Computed values

PdMnAsO6 (C2/c), calculated at 300 K; r²SCAN+U; median mean free path of heat carriers 42 nm; median vg (heat carriers) 3.8 km/s; median τph (heat carriers) 9.9 ps
CaIrRh (Imma); MACE-MPA-0 (machine-learned potential); volume per atom 18.2 A^3/atom